* CaCuSeF (space group P4/nmm): DFT (r2SCAN) electron eff. mass (ab plane) 0.28 m_e, c-axis electron effective mass 0.43 m_e
* F12Fr2NaRh3 (space group No. 166): DFT (r2SCAN) electron eff. mass (ab plane) 3.1 m_e
* GaMgS4Y (space group No. 74): DFT (r2SCAN) electron effective mass along [010] 0.22 m_e, c-axis electron effective mass 0.25 m_e, me* along a 0.27 m_e
* C8H26O4Pt2 (space group P-1): r2SCAN+rVV10 effective mass of electrons (14° from the normal to the a–c plane) 1.7 m_e, electron effective mass me* at 13° from a 3.0 m_e, electron effective mass at 21° from the c axis 7.6 m_e
* AsCoO6V (space group No. 163): r2SCAN+U electron eff. mass (ab plane) 0.84 m_e, c-axis electron effective mass 22 m_e
* AgMnO7V2 (space group No. 5): r2SCAN+U electron effective mass along [010] 1.9 m_e, electron mass 18° off the [101] direction 2.7 m_e, electron mass 7° off the [10−1] direction 13 m_e
* C8H17N3O4 (space group P21): r2SCAN+rVV10 electron effective mass along [010] 3.1 m_e, electron effective mass me* at 8° from a 22 m_e
* NaV2O5 (space group Pmmn): r2SCAN+U electron effective mass along [010] 12 m_e
* CuFeS2 (space group No. 122): DFT (r2SCAN) electron eff. mass (ab plane) 1.8 m_e, c-axis electron effective mass 1.4 m_e
* C12H15N5O8 (space group No. 2): r2SCAN+rVV10 electron mass 22° off the [10−1] direction 2.1 m_e, conduction-band effective mass along the [111] axis 13 m_e, conduction-band effective mass at 13° to the b direction 14 m_e
* Fr2MoOF5 (space group I4mm): r2SCAN+U electron eff. mass (ab plane) 9.4 m_e, c-axis electron effective mass 16 m_e
* Cl2Li5PS4 (space group No. 38): DFT (r2SCAN) electron effective mass along [010] 0.70 m_e, me* along a 1.4 m_e, c-axis electron effective mass 3.7 m_e
* C11H8FNO (space group No. 2): r2SCAN+rVV10 electron effective mass me* at 4° from a 11 m_e, electron mass 5° off the [111] direction 19 m_e, electron mass 9° off the [01−1] direction 31 m_e
* B6Ba2O12Pb (space group No. 167): DFT (r2SCAN) electron eff. mass (ab plane) 1.5 m_e, c-axis electron effective mass 1.5 m_e
* Sr2CrO4 (space group P21/m): r2SCAN+U me* along a 2.2 m_e, electron effective mass along [010] 46 m_e
* YZnInS3 (space group Cmcm): DFT (r2SCAN) me* along a 0.57 m_e, electron effective mass along [010] 0.90 m_e, c-axis electron effective mass 1.1 m_e
* As2Fr2V (space group No. 72): r2SCAN+rVV10 c-axis electron effective mass 0.077 m_e, electron effective mass along [010] 2.1 m_e, me* along a 7.2 m_e
* Br4F2PuRb2 (space group No. 12): r2SCAN+rVV10 electron effective mass along [010] 7.6 m_e
* C8H4FN3O3 (space group No. 2): r2SCAN+rVV10 electron mass 11° off the [101] direction 3.3 m_e, electron mass 19° off the [110] direction 10 m_e, electron mass 21° off the [1−1−1] direction 18 m_e
* Al2As4CaSr2 (space group No. 12): r2SCAN+rVV10 electron effective mass along [010] 0.12 m_e, electron effective mass at 7° from c* 0.62 m_e, electron effective mass me* at 7° from a 1.5 m_e
* Li2NpMo2O10 (space group P-1): DFT (r2SCAN) electron effective mass along [010] 1.8 m_e, electron mass 15° off the [10−1] direction 49 m_e
* Mo2O12P2Sr (space group No. 14): DFT (r2SCAN) electron effective mass me* at 13° from a 8.4 m_e, electron effective mass at 13° from c* 12 m_e, electron effective mass along [010] 22 m_e
* BrF2N3Sr6 (space group No. 164): DFT (r2SCAN) electron eff. mass (ab plane) 0.39 m_e, c-axis electron effective mass 0.50 m_e
* Na2O4Te (space group No. 60): DFT (r2SCAN) c-axis electron effective mass 0.44 m_e, electron effective mass along [010] 0.50 m_e, me* along a 0.74 m_e
* Cl6HPuRb2 (space group No. 2): r2SCAN+rVV10 electron mass 26° off the [1−10] direction 37 m_e
* NaAgZr2F11 (space group P-1): DFT (r2SCAN) conduction-band effective mass 17° off the bc-plane normal 7.2 m_e, conduction-band effective mass at 8° to the b direction 25 m_e
* C18H32CdN6O6S2 (space group No. 2): r2SCAN+rVV10 electron effective mass me* at 2° from a 5.1 m_e, effective mass of electrons (27° from the normal to the a–c plane) 30 m_e
* Mn3S4 (space group No. 2): DFT (r2SCAN) electron mass 19° off the [101] direction 0.25 m_e, electron mass 6° off the [1−10] direction 1.2 m_e, electron mass 30° off the [11−1] direction 4.0 m_e
* Er2Rb3S6Sm (space group No. 12): r2SCAN+rVV10 electron effective mass along [010] 0.49 m_e, me* along a 0.49 m_e, electron effective mass perpendicular to the ab plane 0.67 m_e
* Ga2I4KNa (space group No. 10): r2SCAN+rVV10 c-axis electron effective mass 0.32 m_e, electron effective mass along [010] 0.34 m_e, effective electron mass along a* 1.8 m_e
* hexagonal InMnO3 (space group No. 185): r2SCAN+U electron eff. mass (ab plane) 0.61 m_e, c-axis electron effective mass 3.1 m_e
* NiPSe3 (space group No. 12): r2SCAN+rVV10 conduction-band effective mass 12° off the bc-plane normal 1.3 m_e, electron effective mass along [010] 1.5 m_e, electron effective mass at 12° from the c axis 5.0 m_e